Calculated properties

We ran r²SCAN+rVV10 on amorphous Ga28Te66Se6 (remark: a learned potential made the glass; this method failed its lab check; its conductivities tend to be low) and found that its 100 K thermal conductivity by the Allen-Feldman (AF) method is 0.124 W/m·K, its 150 K thermal conductivity by the Allen-Feldman (AF) method is 0.129 W/m·K, its 200 K thermal conductivity by the Allen-Feldman (AF) method is 0.130 W/m·K, its 250 K thermal conductivity by the Allen-Feldman (AF) method is 0.131 W/m·K, its 400 K thermal conductivity by the Allen-Feldman (AF) method is 0.132 W/m·K and its 500 K thermal conductivity by the Allen-Feldman (AF) method is 0.133 W/m·K.

When amorphous B2O3–ZnO–SiO2 (26.6 mol% B2O3, 50.6 mol% ZnO, 22.8 mol% SiO2) is calculated with r²SCAN+rVV10 (remark: a learned potential made the glass; this method failed its lab check; its conductivities tend to be low), the 600 K thermal conductivity by the Allen-Feldman (AF) method is 0.764 W/m·K.

We ran r²SCAN+rVV10 on amorphous ZrO2–Ta2O5–HfO2–SiO2 (52.8 mol% ZrO2, 22.7 mol% Ta2O5, 16 mol% HfO2, 8.6 mol% SiO2) (remark: a learned potential made the glass; this method failed its lab check; its conductivities tend to be low) and found that its 100 K thermal conductivity by the Allen-Feldman (AF) method is 0.397 W/m·K, its 150 K thermal conductivity by the Allen-Feldman (AF) method is 0.550 W/m·K, its 200 K thermal conductivity by the Allen-Feldman (AF) method is 0.663 W/m·K, its 250 K thermal conductivity by the Allen-Feldman (AF) method is 0.745 W/m·K, its 400 K thermal conductivity by the Allen-Feldman (AF) method is 0.882 W/m·K and its 500 K thermal conductivity by the Allen-Feldman (AF) method is 0.926 W/m·K.

When amorphous ZrO2-doped HfO2 (22 mol% ZrO2) is calculated with r²SCAN+rVV10 (remark: a learned potential made the glass; this method failed its lab check; its conductivities tend to be low), the 600 K thermal conductivity by the Allen-Feldman (AF) method is 1.04 W/m·K.

When amorphous Al0.54La0.46O1.39N0.07 is calculated with r²SCAN+rVV10 (remark: a learned potential made the glass; this method failed its lab check; its conductivities tend to be low), the 600 K thermal conductivity by the Allen-Feldman (AF) method is 0.891 W/m·K.

When amorphous Ga2O3–In2O3–GeO2–SnO2 (32 mol% Ga2O3, 24.2 mol% In2O3, 23.4 mol% GeO2, 20.3 mol% SnO2) is calculated with r²SCAN+rVV10 (remark: a learned potential made the glass; this method failed its lab check; its conductivities tend to be low), the 100 K thermal conductivity by the Allen-Feldman (AF) method is 0.441 W/m·K, the 150 K thermal conductivity by the Allen-Feldman (AF) method is 0.584 W/m·K, the 200 K thermal conductivity by the Allen-Feldman (AF) method is 0.680 W/m·K, the 250 K thermal conductivity by the Allen-Feldman (AF) method is 0.748 W/m·K, the 400 K thermal conductivity by the Allen-Feldman (AF) method is 0.853 W/m·K and the 500 K thermal conductivity by the Allen-Feldman (AF) method is 0.885 W/m·K.

When amorphous SiO2-ZrO2 (molar ratio 78:22) is calculated with r²SCAN+rVV10 (remark: a learned potential made the glass; this method failed its lab check; its conductivities tend to be low), the 600 K thermal conductivity by the Allen-Feldman (AF) method is 0.902 W/m·K.

When amorphous Si0.83La0.1Al0.07O0.56N0.91 is calculated with r²SCAN+rVV10 (remark: a learned potential made the glass; this method failed its lab check; its conductivities tend to be low), the 100 K thermal conductivity by the Allen-Feldman (AF) method is 0.393 W/m·K, the 150 K thermal conductivity by the Allen-Feldman (AF) method is 0.626 W/m·K, the 200 K thermal conductivity by the Allen-Feldman (AF) method is 0.804 W/m·K, the 250 K thermal conductivity by the Allen-Feldman (AF) method is 0.938 W/m·K, the 400 K thermal conductivity by the Allen-Feldman (AF) method is 1.18 W/m·K and the 500 K thermal conductivity by the Allen-Feldman (AF) method is 1.26 W/m·K.